| compound | space group | system | functional | result | experimental value |
|---|---|---|---|---|---|
| KBC7 | #47 | - | r²SCAN, with faces that a learned potential relaxed and DFT didn't | formation energy of a 5 nm nanoparticle from MLIP-relaxed slabs (no DFT relaxation) 0.038 eV/atom | - |
| bismuth magnesium titanate | #146 | - | DFT-r2SCAN | K_0 100 GPa | - |
| Nb-Co-Ir-Al compound Nb3CoIr2Al6 | #65 | - | DFT-HSE06 | computed E_gap 0.0 eV | - |
| BiSrBaSbO6 | #146 | - | DFT-r2SCAN | largest longitudinal piezoelectric stress constant 1.55 C m⁻²; magnitude of the hydrostatic piezoelectric coefficient d_h 5.8 pC/N | - |
| Sc-Pd-Cu compound Sc6PdCu2 | #71 | - | DFT-r2SCAN | NN Cu–Cu separation 2.30 Å; minimum scandium–copper bond distance d_min 2.63 Å; minimum scandium–palladium bond distance d_min 2.81 Å | - |
| LuLaSbTe | #160 | - | DFT-HSE06 | lowest Γ-point phonon frequency excluding acoustic modes (imaginary reported as negative) 91.54 1/cm | - |
| B4C | Cm | - | DFT-r2SCAN | D_calc 2.54 g/cm³; energy relative to competing phases -41 meV atom⁻¹; E_coh per atom 6.58 eV/atom | B4C (R-3m): cohesive energy 3020 kJ/mol, or 6.26 eV per atom; B4C (phase not stated): density 2.51 g/cm³ (ceramic, hot pressed, under 0.1% apparent porosity, minor secondary phases) |
| Zn3CdSeTe3 | #38 | +1% equibiaxial strain in (010), other strain components zero | DFT-r2SCAN | lowest Γ-point phonon frequency excluding acoustic modes (imaginary reported as negative) 40.41 1/cm | - |
| ZrSn2S6 (zirconium tin sulfide) | #162 | atomically thin sheet, 3L | HSE06+D3 | cleaving energy 0.2 J m-2 | - |
| KBe2MoF8 (potassium beryllium molybdenum fluoride) | #148 | - | r²SCAN+U | Mo magnetic moment 1.78 μB | - |
| C15H17ClCuN2O2 | P-1 | - | DFT-HSE06 | computed E_gap 3.0 eV | - |
| KSbBr4 | C2/c | - | r²SCAN+rVV10 | Sb quadrupolar coupling constant C_Q (absolute value) 24.2 MHz; highest NQR transition frequency for Sb 6.41 MHz | - |